DFT results

According to r²SCAN + SOC, electron carriers in TmBi2O4Br (P4/mmm) has a Seebeck coefficient at 900 K and a carrier concentration of 1e+18 cm⁻³ of -485 uV/K, a Seebeck coefficient at 900 K and a carrier concentration of 1e+19 cm⁻³ of -290 uV/K and a Seebeck coefficient at 900 K and a carrier concentration of 1e+20 cm⁻³ of -120 uV/K. According to r²SCAN+rVV10, C11H11Br2N2Sb (P21/m) has a bulk modulus divided by modulus of rigidity of 2.34, a longitudinal sound velocity of 2.88 km/s, a vt of 1.50 km/s, an average elastic wave velocity vm of 1.68 km/s, a T_Debye of 220 K and a minimum lattice thermal conductivity of 0.63 W/m·K. According to r2SCAN, V4WRu3 (Pmmm) has an elastic shear modulus of 111 GPa, an elastic modulus (E) of 292 GPa, a transverse contraction ratio of 0.31, a mass per unit volume of 10.5 g/cm^3, a K of 261 GPa and an A^U of 0.02. At the r²SCAN+rVV10 level, a freestanding sheet of ordered NbS1.5Te0.5 (uniaxial strain of -0.8% parallel to the shortest primitive vector) shows an electronic DOS in a window of about ±0.2 eV centered on the Fermi energy of 0.772 states/eV per atom.